Compound	Space group	Case	Theory	Remark	Result
triclinic BOS	P1	conduction-band electrons	r2SCAN+SOC	-	highest power factor over relaxation time (300 K) 81 ×10¹⁰ W/(m K² s); highest power factor over relaxation time (600 K) 130 ×10¹⁰ W/(m K² s); highest power factor over relaxation time (900 K) 170 ×10¹⁰ W/(m K² s)
Ga7AlAs8	F-43m	electrons	r2SCAN+SOC	-	highest power factor over relaxation time (with a coefficient of at least 100 microvolt per K, 300 K) 0.96 ×10¹⁰ W/(m K² s); highest power factor over relaxation time (with a coefficient of at least 100 microvolt per K, 600 K) 23 ×10¹⁰ W/(m K² s)
orthorhombic BaMg2O3	Immm	holes	HSE06+SOC	-	highest power factor over relaxation time (300 K) 14 ×10¹⁰ W/(m K² s); highest power factor over relaxation time (600 K) 43 ×10¹⁰ W/(m K² s); highest power factor over relaxation time (900 K) 70 ×10¹⁰ W/(m K² s)
orthorhombic SiO2	C2221	holes	r2SCAN+SOC	-	highest power factor over relaxation time (300 K) 13 ×10¹⁰ W/(m K² s); highest power factor over relaxation time (600 K) 27 ×10¹⁰ W/(m K² s); highest power factor over relaxation time (900 K) 33 ×10¹⁰ W/(m K² s)
rhombohedral TlHoSe2	R-3m	conduction-band electrons	r2SCAN+SOC	-	highest power factor over relaxation time (300 K) 22 ×10¹⁰ W/(m K² s); highest power factor over relaxation time (600 K) 65 ×10¹⁰ W/(m K² s); highest power factor over relaxation time (900 K) 100 ×10¹⁰ W/(m K² s)
CaLu2O4	Cmcm	holes	r2SCAN+SOC	-	highest power factor over relaxation time (300 K) 9.3 ×10¹⁰ W/(m K² s); highest power factor over relaxation time (600 K) 21 ×10¹⁰ W/(m K² s); highest power factor over relaxation time (900 K) 29 ×10¹⁰ W/(m K² s)
rhombohedral GeSb2Se4	R-3m	conduction-band electrons	r2SCAN+SOC	The undoped crystal's own electrons and holes change the coefficient by 10 μV/K or more up to 10¹⁹ per cm³ at 600 K and up to 10¹⁹ at 900 K, and the second set's often at heavier doping and lower temperature too. Those values, of which some even have their sign reversed, hang on the gap, and on giving electrons and holes the same relaxation time. r2SCAN usually makes a gap too narrow. HSE06 gives these bands a gap of 0.30 eV	highest power factor over relaxation time (with a coefficient of at least 100 microvolt per K, 300 K) 2.4 ×10¹⁰ W/(m K² s)
orthorhombic Cu2O	Cmcm	conduction-band electrons	HSE06+SOC	-	highest power factor over relaxation time (300 K) 5.5 ×10¹⁰ W/(m K² s); highest power factor over relaxation time (600 K) 15 ×10¹⁰ W/(m K² s); highest power factor over relaxation time (900 K) 26 ×10¹⁰ W/(m K² s)
monoclinic Ag2BiScSe4	P2/m	conduction-band electrons	r2SCAN+SOC	The undoped crystal's own electrons and holes change the coefficient by 10 μV/K or more up to 10¹⁸ per cm³ at 600 K and up to 10¹⁹ at 900 K, and the second set's often at heavier doping and lower temperature too. Those values hang on the gap, and on giving electrons and holes the same relaxation time. r2SCAN usually makes a gap too narrow. HSE06 gives these bands a gap of 0.70 eV	highest power factor over relaxation time (300 K) 21 ×10¹⁰ W/(m K² s); highest power factor over relaxation time (600 K) 52 ×10¹⁰ W/(m K² s); highest power factor over relaxation time (900 K) 72 ×10¹⁰ W/(m K² s)
tetragonal Cs2HgPdCl6	I4/mmm	conduction-band electrons	HSE06+SOC	-	highest power factor over relaxation time (300 K) 9.1 ×10¹⁰ W/(m K² s); highest power factor over relaxation time (600 K) 21 ×10¹⁰ W/(m K² s); highest power factor over relaxation time (900 K) 29 ×10¹⁰ W/(m K² s)
α-quartz GeO2	P3121	holes	r2SCAN+SOC	The holes are so heavy that they may hop rather than move in bands, which the calculation assumes	highest power factor over relaxation time (300 K) 20 ×10¹⁰ W/(m K² s); highest power factor over relaxation time (600 K) 22 ×10¹⁰ W/(m K² s); highest power factor over relaxation time (900 K) 22 ×10¹⁰ W/(m K² s)
ZrIrBi	F-43m	holes	r2SCAN+SOC	The undoped crystal's own electrons and holes change the coefficient by 10 μV/K or more up to 10¹⁸ per cm³ at 600 K and up to 10¹⁹ at 900 K, and the second set's often at heavier doping and lower temperature too. Those values, of which some even have their sign reversed, hang on the gap, and on giving electrons and holes the same relaxation time. HSE06 gives these bands a gap of 0.77 eV	highest power factor over relaxation time (with a coefficient of at least 100 microvolt per K, 300 K) 6.7 ×10¹⁰ W/(m K² s)
tetragonal Ba5BiSbO2	P4/mmm	conduction-band electrons	HSE06+SOC	-	highest power factor over relaxation time (300 K) 2.5 ×10¹⁰ W/(m K² s); highest power factor over relaxation time (600 K) 6.7 ×10¹⁰ W/(m K² s); highest power factor over relaxation time (900 K) 12 ×10¹⁰ W/(m K² s)
monoclinic BiSb3S6	P21/m	holes	r2SCAN+SOC	The undoped crystal's own electrons and holes change the coefficient by 10 μV/K or more up to 10¹⁹ per cm³ at 900 K, and the second set's often at heavier doping and lower temperature too. Those values hang on the gap, and on giving electrons and holes the same relaxation time. r2SCAN usually makes a gap too narrow. HSE06 gives these bands a gap of 1.24 eV	highest power factor over relaxation time (300 K) 7.1 ×10¹⁰ W/(m K² s); highest power factor over relaxation time (600 K) 12 ×10¹⁰ W/(m K² s); highest power factor over relaxation time (900 K) 15 ×10¹⁰ W/(m K² s)
tetragonal Ag2BeSiS4	I-4	conduction-band electrons	HSE06+SOC	-	highest power factor over relaxation time (300 K) 3.2 ×10¹⁰ W/(m K² s); highest power factor over relaxation time (600 K) 16 ×10¹⁰ W/(m K² s); highest power factor over relaxation time (900 K) 38 ×10¹⁰ W/(m K² s)
cubic Zn8Se7S	F-43m	holes	HSE06+SOC	-	highest power factor over relaxation time (with a coefficient of at least 100 microvolt per K, 300 K) 6.8 ×10¹⁰ W/(m K² s); highest power factor over relaxation time (with a coefficient of at least 100 microvolt per K, 600 K) 24 ×10¹⁰ W/(m K² s)